rhombohedral CGaNbS in #160 by PET-OMat-S (machine-learned potential) → unit cell volume (hexagonal axes, Z = 3) 169.7 Å³